r2SCAN+rVV10 predicts that Cl4GaHgIn (C2/m) has an electric field gradient Vzz at In of -4.01 ×10²¹ V/m², an asymmetry parameter of the electric field gradient at In of 0.46, an unsigned quadrupole coupling constant (QCC) of In of 74.9 MHz, a highest nuclear quadrupole resonance frequency of indium of 12.3 MHz, an electric field gradient Vzz at Ga of 2.53 ×10²¹ V/m² and an asymmetry parameter of the electric field gradient at Ga of 0.75.
r2SCAN predicts that La2MgNi3Sn4 (P-4m2) has an electric field gradient Vzz at La of 5.88 ×10²¹ V/m², an asymmetry parameter of the electric field gradient at La of 0.10, an unsigned quadrupole coupling constant (QCC) of La of 29.3 MHz, a highest nuclear quadrupole resonance frequency of lanthanum of 6.27 MHz, an electric field gradient Vzz at Mg of -0.61 ×10²¹ V/m² and an asymmetry parameter of the electric field gradient at Mg of 0.00.
r2SCAN+rVV10 gives Bi2CsK2Rb3 (P3m1) an electric field gradient Vzz at Cs of -3.63 ×10²¹ V/m², an asymmetry parameter of the electric field gradient at Cs of 0.00, an unsigned quadrupole coupling constant (QCC) of Cs of 0.301 MHz and a highest nuclear quadrupole resonance frequency of cesium of 0.065 MHz.
r2SCAN predicts that Ce2NOSe (P3m1) has an electric field gradient Vzz at O of -0.64 ×10²¹ V/m², an asymmetry parameter of the electric field gradient at O of 0.00, an unsigned quadrupole coupling constant (QCC) of O of 0.397 MHz, a highest nuclear quadrupole resonance frequency of oxygen of 0.119 MHz, an electric field gradient Vzz at N of -0.61 ×10²¹ V/m² and an asymmetry parameter of the electric field gradient at N of 0.00.
r2SCAN predicts that RuYZn2 (Pnma) has an electric field gradient Vzz at Zn of 7.22 ×10²¹ V/m², an asymmetry parameter of the electric field gradient at Zn of 0.57, an unsigned quadrupole coupling constant (QCC) of Zn of 21.3 MHz and a highest nuclear quadrupole resonance frequency of zinc of 6.05 MHz.
r2SCAN gives Mg2Pd3Pt3 (Pmmm) an electric field gradient Vzz at Mg of -0.25 ×10²¹ V/m², an asymmetry parameter of the electric field gradient at Mg of 0.75, an unsigned quadrupole coupling constant (QCC) of Mg of 1.21 MHz and a highest nuclear quadrupole resonance frequency of magnesium of 0.334 MHz.
r2SCAN+rVV10 gives La4PtSSe2 (P2/m) an electric field gradient Vzz at S of 0.95 ×10²¹ V/m², an asymmetry parameter of the electric field gradient at S of 0.35, an unsigned quadrupole coupling constant (QCC) of S of 1.59 MHz and a highest nuclear quadrupole resonance frequency of sulfur of 0.810 MHz.
r2SCAN predicts that IrPd4Pt4 (I4/mmm) has an electric field gradient Vzz at Pd of -0.60 ×10²¹ V/m², an unsigned quadrupole coupling constant (QCC) of Pd of 9.52 MHz and a highest nuclear quadrupole resonance frequency of palladium of 2.71 MHz.
r2SCAN+rVV10 gives C2H3F2NO (P21/c) an electric field gradient Vzz at O of -13.6 ×10²¹ V/m², an asymmetry parameter of the electric field gradient at O of 0.51, an unsigned quadrupole coupling constant (QCC) of O of 8.41 MHz, a highest nuclear quadrupole resonance frequency of oxygen of 2.41 MHz, an electric field gradient Vzz at N of -5.67 ×10²¹ V/m² and an asymmetry parameter of the electric field gradient at N of 0.34.
r2SCAN+rVV10 gives Ba2S4Sn (P21/m) an electric field gradient Vzz at Sn of -1.98 ×10²¹ V/m² and an asymmetry parameter of the electric field gradient at Sn of 0.54.
r2SCAN+rVV10 gives Eu3NPb (Pm-3m) an electric field gradient Vzz at Eu of -28.4 ×10²¹ V/m², an asymmetry parameter of the electric field gradient at Eu of 0.00, an unsigned quadrupole coupling constant (QCC) of Eu of 621 MHz, a highest nuclear quadrupole resonance frequency of europium of 186 MHz, an electric field gradient Vzz at Pb of 0.00 ×10²¹ V/m² and an electric field gradient Vzz at N of 0.00 ×10²¹ V/m².
r2SCAN predicts that ScW2 (Fd-3m) has an electric field gradient Vzz at Sc of 0.00 ×10²¹ V/m², an electric field gradient Vzz at W of -20.2 ×10²¹ V/m² and an asymmetry parameter of the electric field gradient at W of 0.00.
r2SCAN+rVV10 predicts that C19H18FNO (P21) has an electric field gradient Vzz at O of -15.3 ×10²¹ V/m², an asymmetry parameter of the electric field gradient at O of 0.15, an unsigned quadrupole coupling constant (QCC) of O of 9.46 MHz, a highest nuclear quadrupole resonance frequency of oxygen of 2.83 MHz, an electric field gradient Vzz at N of -7.76 ×10²¹ V/m² and an asymmetry parameter of the electric field gradient at N of 0.18.
r2SCAN predicts that Pt2Sn2Zn3 (P63/mmc) has an electric field gradient Vzz at Sn of -1.90 ×10²¹ V/m² and an asymmetry parameter of the electric field gradient at Sn of 0.00.
r2SCAN gives CaBe2Ge2-type Pd2Sb2Sr an electric field gradient Vzz at Sr of 1.06 ×10²¹ V/m², an asymmetry parameter of the electric field gradient at Sr of 0.00, an unsigned quadrupole coupling constant (QCC) of Sr of 7.84 MHz and a highest nuclear quadrupole resonance frequency of strontium of 1.31 MHz.
r2SCAN predicts that H9InN2O8P2 (Fdd2) has an electric field gradient Vzz at N of -0.81 ×10²¹ V/m², an asymmetry parameter of the electric field gradient at N of 0.44, an unsigned quadrupole coupling constant (QCC) of N of 0.400 MHz, a highest nuclear quadrupole resonance frequency of nitrogen of 0.344 MHz, an electric field gradient Vzz at In of 4.23 ×10²¹ V/m² and an asymmetry parameter of the electric field gradient at In of 0.01.
r2SCAN predicts that HfCo4Ag (F-43m) has an electric field gradient Vzz at Hf of 0.00 ×10²¹ V/m², an electric field gradient Vzz at Co of -3.25 ×10²¹ V/m², an asymmetry parameter of the electric field gradient at Co of 0.00, an unsigned quadrupole coupling constant (QCC) of Co of 33.0 MHz, a highest nuclear quadrupole resonance frequency of cobalt of 7.06 MHz and an electric field gradient Vzz at Ag of 0.00 ×10²¹ V/m².
r2SCAN predicts that CaAg2Au4Ga (R-3m) has an electric field gradient Vzz at Ca of 0.33 ×10²¹ V/m², an asymmetry parameter of the electric field gradient at Ca of 0.00, an unsigned quadrupole coupling constant (QCC) of Ca of 0.321 MHz, a highest nuclear quadrupole resonance frequency of calcium of 0.069 MHz, an electric field gradient Vzz at Ag of 0.46 ×10²¹ V/m² and an asymmetry parameter of the electric field gradient at Ag of 0.00.
r2SCAN predicts that CuMg6Ni (Amm2) has an electric field gradient Vzz at Cu of -0.85 ×10²¹ V/m², an asymmetry parameter of the electric field gradient at Cu of 0.24, an unsigned quadrupole coupling constant (QCC) of Cu of 4.55 MHz and a highest nuclear quadrupole resonance frequency of copper of 2.30 MHz.
r2SCAN predicts that EuF8HfLi2 (I-4) has an electric field gradient Vzz at Eu of -7.26 ×10²¹ V/m², an asymmetry parameter of the electric field gradient at Eu of 0.00, an unsigned quadrupole coupling constant (QCC) of Eu of 159 MHz, a highest nuclear quadrupole resonance frequency of europium of 47.6 MHz, an electric field gradient Vzz at Hf of -0.89 ×10²¹ V/m² and an asymmetry parameter of the electric field gradient at Hf of 0.00.
r2SCAN gives Ti2W (I4/mmm) an electric field gradient Vzz at Ti of -0.41 ×10²¹ V/m², an asymmetry parameter of the electric field gradient at Ti of 0.00, an unsigned quadrupole coupling constant (QCC) of Ti of 2.42 MHz, a highest nuclear quadrupole resonance frequency of titanium of 0.520 MHz, an electric field gradient Vzz at W of 12.7 ×10²¹ V/m² and an asymmetry parameter of the electric field gradient at W of 0.00.
r2SCAN predicts that Ag4FS2 (Cmcm) has an electric field gradient Vzz at S of -6.13 ×10²¹ V/m², an asymmetry parameter of the electric field gradient at S of 0.19, an unsigned quadrupole coupling constant (QCC) of S of 10.3 MHz, a highest nuclear quadrupole resonance frequency of sulfur of 5.17 MHz, an electric field gradient Vzz at F of 2.12 ×10²¹ V/m² and an asymmetry parameter of the electric field gradient at F of 0.97.
r2SCAN+rVV10 gives Ag2SiTe4Zn (I-42m) an electric field gradient Vzz at Si of 0.24 ×10²¹ V/m², an asymmetry parameter of the electric field gradient at Si of 0.00, an electric field gradient Vzz at Te of 42.6 ×10²¹ V/m² and an asymmetry parameter of the electric field gradient at Te of 0.61.
r2SCAN gives GaInLa2Pd4 (P-3m1) an electric field gradient Vzz at La of -7.98 ×10²¹ V/m², an asymmetry parameter of the electric field gradient at La of 0.00, an unsigned quadrupole coupling constant (QCC) of La of 39.8 MHz, a highest nuclear quadrupole resonance frequency of lanthanum of 8.52 MHz, an electric field gradient Vzz at In of 18.2 ×10²¹ V/m² and an asymmetry parameter of the electric field gradient at In of 0.00.
r2SCAN gives FeCo4Ni4 (I4/mmm) an electric field gradient Vzz at Fe of -1.24 ×10²¹ V/m², an asymmetry parameter of the electric field gradient at Fe of 0.00, an electric field gradient Vzz at Co of -1.36 ×10²¹ V/m², an asymmetry parameter of the electric field gradient at Co of 0.62, an unsigned quadrupole coupling constant (QCC) of Co of 13.8 MHz and a highest nuclear quadrupole resonance frequency of cobalt of 2.84 MHz.
r2SCAN+rVV10 predicts that B2BaS6Te2 (P-1) has an electric field gradient Vzz at Ba of 11.4 ×10²¹ V/m², an asymmetry parameter of the electric field gradient at Ba of 0.20, an unsigned quadrupole coupling constant (QCC) of Ba of 65.3 MHz, a highest nuclear quadrupole resonance frequency of barium of 32.9 MHz, an electric field gradient Vzz at B of 2.19 ×10²¹ V/m² and an asymmetry parameter of the electric field gradient at B of 0.42.
r2SCAN gives YbTaF7 (P21/m) an electric field gradient Vzz at Ta of -6.63 ×10²¹ V/m², an asymmetry parameter of the electric field gradient at Ta of 0.44, an unsigned quadrupole coupling constant (QCC) of Ta of 508 MHz and a highest nuclear quadrupole resonance frequency of tantalum of 107 MHz.
r2SCAN+rVV10 gives sulfurous dichloride (P21/c) an electric field gradient Vzz at S of -19.1 ×10²¹ V/m², an asymmetry parameter of the electric field gradient at S of 0.16, an unsigned quadrupole coupling constant (QCC) of S of 32.0 MHz, a highest nuclear quadrupole resonance frequency of sulfur of 16.1 MHz, an electric field gradient Vzz at O of 9.80 ×10²¹ V/m² and an asymmetry parameter of the electric field gradient at O of 0.34.
r2SCAN+rVV10 predicts that Ag2I8Te (C2/m) has an electric field gradient Vzz at Ag of 11.1 ×10²¹ V/m², an asymmetry parameter of the electric field gradient at Ag of 0.19, an electric field gradient Vzz at Te of -5.39 ×10²¹ V/m² and an asymmetry parameter of the electric field gradient at Te of 0.35.
r2SCAN+rVV10 predicts that As4CaSr2U (P2/m) has an electric field gradient Vzz at Ca of 0.96 ×10²¹ V/m², an asymmetry parameter of the electric field gradient at Ca of 0.58, an unsigned quadrupole coupling constant (QCC) of Ca of 0.945 MHz and a highest nuclear quadrupole resonance frequency of calcium of 0.195 MHz.
r2SCAN gives B4MgTa (Immm) an electric field gradient Vzz at Mg of 0.75 ×10²¹ V/m², an asymmetry parameter of the electric field gradient at Mg of 0.05, an unsigned quadrupole coupling constant (QCC) of Mg of 3.62 MHz, a highest nuclear quadrupole resonance frequency of magnesium of 1.09 MHz, an electric field gradient Vzz at Ta of -7.49 ×10²¹ V/m² and an asymmetry parameter of the electric field gradient at Ta of 0.02.
r2SCAN gives MgAl2GeN4 (I-42m) an electric field gradient Vzz at N of 3.75 ×10²¹ V/m², an asymmetry parameter of the electric field gradient at N of 0.71, an unsigned quadrupole coupling constant (QCC) of N of 1.85 MHz and a highest nuclear quadrupole resonance frequency of nitrogen of 1.72 MHz.